First-principles data

At the DFT (PBEsol) level, Ti2TaAl3 (space group P-3m1) shows a resistivity–mean free path product in the basal plane of 17.24 10⁻¹⁶ Ω m², an out-of-plane (c-axis) ρλ product of 14.10 10⁻¹⁶ Ω m², a ν_VRH of 0.295, a longitudinal acoustic velocity (polycrystalline average) of 5.798 km s⁻¹, a polycrystalline shear wave velocity of 3.123 km s⁻¹ and an elastic-constant Debye temperature TD of 411.7 K.